SrCe2N3 (space group No. 164) / r2SCAN meta-GGA / volume of the conventional unit cell (6 atoms) 102.2 Å³
ZrGaGe2 (space group No. 139) / PET-OMAD-S (machine-learned potential) / volume of the conventional unit cell 137.1 Å³ / number of formula units Z 2
TaS2 (space group P-6m2) / r2SCAN+rVV10 / volume of the conventional unit cell 234.6 Å³ / number of atoms in the cell 12 / volume per atom 19.55 Å³
Sr2PtNpO6 (space group No. 12) / r2SCAN meta-GGA / volume of the conventional unit cell (Z = 2) 300.4 Å³ / volume per atom 15.02 Å³
La3O4At (space group P4/mmm) / PET-MAD-S 1.6 (machine-learned potential) / volume of the conventional unit cell 170.3 Å³ / number of atoms in the cell 8
B5Al3PSb7 (space group No. 25) / DFT (PBEsol) / volume of the conventional unit cell (16 atoms) 333.7 Å³
Li3BrCl2 (space group No. 44) / PET-OMat-S+D3(BJ) (machine-learned potential) / volume of the conventional unit cell 251.4 Å³ / number of formula units Z 2
BaNiO2 (space group No. 43) / r2SCAN+U / volume of the conventional unit cell 492.8 Å³ / number of formula units Z 8
TlReO4 (space group I41/amd) / r2SCAN meta-GGA / volume of the conventional unit cell (24 atoms) 502.8 Å³ / volume per atom 20.95 Å³
B2 caesium auride / r2SCANh / volume of the conventional unit cell 78.92 Å³ / number of formula units Z 1
YbPbSe2 (space group No. 166) / DFT (PBEsol) / volume of the conventional unit cell (hexagonal axes, 12 atoms) 318.7 Å³
InHf2ZrN2 (space group No. 194) / r2SCAN meta-GGA / volume of the conventional unit cell (Z = 2) 182.0 Å³
Rb3K2CuAsP (space group No. 160) / DFT (PBEsol) / volume of the conventional unit cell (hexagonal axes) 743.0 Å³ / number of formula units Z 3
4H-stannic sulfide (space group No. 186) / SCAN+rVV10 / volume of the conventional unit cell 138.9 Å³ / number of formula units Z 2 / volume per atom 23.15 Å³
Zr3TaWN3 (space group No. 129) / r2SCAN meta-GGA / volume of the conventional unit cell (16 atoms) 214.1 Å³
hexagonal iron monogermanide (space group No. 191) / HSE06 hybrid DFT / volume of the conventional unit cell 93.55 Å³ / number of formula units Z 3 / volume per atom 15.59 Å³
Sn4SSeTe2 (space group No. 160) / revPBE0 / volume of the conventional unit cell (hexagonal axes, 24 atoms) 730.2 Å³
TaCo3 (space group No. 139) / DFT (PBEsol) / volume of the conventional unit cell (16 atoms) 185.8 Å³
gallium mononitride (GaN) (space group No. 12) / r2SCAN meta-GGA / volume of the conventional unit cell (8 atoms) 95.96 Å³ / volume per atom 11.99 Å³
Cs3Sn2GeBr9 (space group No. 164) / r2SCAN+rVV10 / volume of the conventional unit cell 548.1 Å³ / number of formula units Z 1 / volume per atom 36.54 Å³
potassium borofluoride (KBF4) (space group No. 11) / r2SCAN meta-GGA / volume of the conventional unit cell (Z = 2) 162.6 Å³
Hf6NiSi3 (space group Amm2) / r2SCAN meta-GGA / volume of the conventional unit cell (Z = 2) 357.0 Å³ / volume per atom 17.85 Å³
Co7Rh (space group No. 44) / r2SCAN meta-GGA / volume of the conventional unit cell 178.8 Å³ / number of formula units Z 2 / volume per atom 11.18 Å³
Sc5Sb4Se (space group Immm) / r2SCAN meta-GGA / volume of the conventional unit cell (Z = 2) 489.0 Å³